Simulation summary

PdInIrO6 in P-31c
functional: r²SCAN
states at the Fermi level per eV per atom of its element (Pd 4d): 0.11
states at the Fermi level per eV per atom of its element (In 5s): 0.008
states at the Fermi level per eV per atom of its element (In 5p): 0.018
states at the Fermi level per eV per atom of its element (Ir 5d): 1.04
states at the Fermi level per eV per atom of its element (O 2p): 0.18

MgZr6In in Pm-3
functional: r²SCAN
states at the Fermi level per eV per atom of its element (Zr 4d): 0.47
states at the Fermi level per eV per atom of its element (In 5s): 0.026
states at the Fermi level per eV per atom of its element (In 5p): 0.13

Ni15PtZn4 in P4/mmm, no. 123
functional: r²SCAN
states at the Fermi level per eV per atom of its element (Ni 3d): 0.81
states at the Fermi level per eV per atom of its element (Pt 5d): 0.78
states at the Fermi level per eV per atom of its element (Zn 3d): 0.021

MgPtAu2 in P4/mmm
functional: r²SCAN
states at the Fermi level per eV per atom of its element (Pt 5d): 0.092
states at the Fermi level per eV per atom of its element (Au 5d): 0.055

PuTe6Th2Tl3 in C2/m, no. 12
functional: r2SCAN+rVV10
states at the Fermi level per eV per atom of its element (Tl 6s): 0.006
states at the Fermi level per eV per atom of its element (Tl 6p): 0.066
states at the Fermi level per eV per atom of its element (Th 6d): 1.01
states at the Fermi level per eV per atom of its element (Th 5f): 0.41
states at the Fermi level per eV per atom of its element (Pu 6d): 0.59
states at the Fermi level per eV per atom of its element (Pu 5f): 0.78

CuMn5Se8 in F-43m, no. 216
functional: r²SCAN
states at the Fermi level per eV per atom of its element (Cu 3d): 0.21
states at the Fermi level per eV per atom of its element (Mn 3d): 0.26
states at the Fermi level per eV per atom of its element (Se 4p): 0.44

AgSSc2 in Cmcm, no. 63
functional: r²SCAN
states at the Fermi level per eV per atom of its element (Sc 3d): 0.76
states at the Fermi level per eV per atom of its element (Ag 4d): 0.052
states at the Fermi level per eV per atom of its element (S 3p): 0.045

V2MoRh in P4/mmm
functional: r²SCAN
states at the Fermi level per eV per atom of its element (V 3d): 1.21
states at the Fermi level per eV per atom of its element (Mo 4d): 0.21
states at the Fermi level per eV per atom of its element (Rh 4d): 0.70

FeMn2Ni in I-4m2, no. 119
functional: r²SCAN
states at the Fermi level per eV per atom of its element (Mn 3d): 0.42
states at the Fermi level per eV per atom of its element (Fe 3d): 0.58
states at the Fermi level per eV per atom of its element (Ni 3d): 0.46

Ti3Co4Sn in P4/mmm
functional: r²SCAN
states at the Fermi level per eV per atom of its element (Ti 3d): 0.65
states at the Fermi level per eV per atom of its element (Co 3d): 0.15
states at the Fermi level per eV per atom of its element (Sn 5s): 0.010
states at the Fermi level per eV per atom of its element (Sn 5p): 0.10

BCo2Ga2Sr in P4/mmm, no. 123
functional: r²SCAN
states at the Fermi level per eV per atom of its element (Sr 4d): 0.18
states at the Fermi level per eV per atom of its element (Co 3d): 0.53
states at the Fermi level per eV per atom of its element (Ga 4s): 0.017
states at the Fermi level per eV per atom of its element (Ga 4p): 0.22
states at the Fermi level per eV per atom of its element (B 2p): 0.15

In3IrLa8 in P63mc, no. 186
functional: r²SCAN
states at the Fermi level per eV per atom of its element (La 5d): 0.36
states at the Fermi level per eV per atom of its element (La 4f): 0.053
states at the Fermi level per eV per atom of its element (Ir 5d): 0.13
states at the Fermi level per eV per atom of its element (In 5s): 0.012
states at the Fermi level per eV per atom of its element (In 5p): 0.21

AsRh2SiSr in I4mm, no. 107
functional: r²SCAN
states at the Fermi level per eV per atom of its element (Sr 4d): 0.37
states at the Fermi level per eV per atom of its element (Rh 4d): 0.70
states at the Fermi level per eV per atom of its element (Si 3p): 0.18
states at the Fermi level per eV per atom of its element (As 4s): 0.014
states at the Fermi level per eV per atom of its element (As 4p): 0.49

CrMo2Ta3 in Cmmm, no. 65
functional: r²SCAN
states at the Fermi level per eV per atom of its element (Ta 5d): 0.43
states at the Fermi level per eV per atom of its element (Mo 4d): 0.59
states at the Fermi level per eV per atom of its element (Cr 3d): 0.97

RhSn in P63/mmc, no. 194
functional: r²SCAN
states at the Fermi level per eV per atom of its element (Rh 4d): 0.33
states at the Fermi level per eV per atom of its element (Sn 5s): 0.051
states at the Fermi level per eV per atom of its element (Sn 5p): 0.28

HfIr2SrTi in I-4m2, no. 119
functional: r²SCAN
states at the Fermi level per eV per atom of its element (Sr 4d): 0.47
states at the Fermi level per eV per atom of its element (Hf 5d): 0.90
states at the Fermi level per eV per atom of its element (Ti 3d): 1.51
states at the Fermi level per eV per atom of its element (Ir 5d): 0.20

CaO6RuZr in P-31c, no. 163
functional: r²SCAN
states at the Fermi level per eV per atom of its element (Ca 3d): 0.043
states at the Fermi level per eV per atom of its element (Zr 4d): 0.061
states at the Fermi level per eV per atom of its element (Ru 4d): 1.51
states at the Fermi level per eV per atom of its element (O 2p): 0.41

Ag7Ga2In2 in C2/m, no. 12
functional: r²SCAN
states at the Fermi level per eV per atom of its element (Ag 4d): 0.046
states at the Fermi level per eV per atom of its element (In 5s): 0.082
states at the Fermi level per eV per atom of its element (In 5p): 0.47
states at the Fermi level per eV per atom of its element (Ga 4s): 0.088
states at the Fermi level per eV per atom of its element (Ga 4p): 0.36

RhTa3Ti2 in C2/m, no. 12
functional: r²SCAN
states at the Fermi level per eV per atom of its element (Ti 3d): 1.00
states at the Fermi level per eV per atom of its element (Ta 5d): 0.82
states at the Fermi level per eV per atom of its element (Rh 4d): 0.32

cubic Laves phase GdPt2
functional: r²SCAN
states at the Fermi level per eV per atom of its element (Gd 5d): 0.50
states at the Fermi level per eV per atom of its element (Gd 4f): 0.043
states at the Fermi level per eV per atom of its element (Pt 5d): 0.24

CoIn3La3Sn2 in P-62m, no. 189
functional: r²SCAN
states at the Fermi level per eV per atom of its element (Sn 5p): 0.11

FeNbTa in I4mm, no. 107
functional: r²SCAN
states at the Fermi level per eV per atom of its element (Ta 5d): 0.35
states at the Fermi level per eV per atom of its element (Nb 4d): 0.45
states at the Fermi level per eV per atom of its element (Fe 3d): 0.25

Zr3InC in Cmcm
functional: r²SCAN
states at the Fermi level per eV per atom of its element (Zr 4d): 0.85
states at the Fermi level per eV per atom of its element (In 5s): 0.028
states at the Fermi level per eV per atom of its element (In 5p): 0.24
states at the Fermi level per eV per atom of its element (C 2p): 0.065

Pd6CuAs in I4/mmm
functional: r²SCAN
states at the Fermi level per eV per atom of its element (Pd 4d): 0.51
states at the Fermi level per eV per atom of its element (Cu 3d): 0.11
states at the Fermi level per eV per atom of its element (As 4s): 0.10
states at the Fermi level per eV per atom of its element (As 4p): 0.39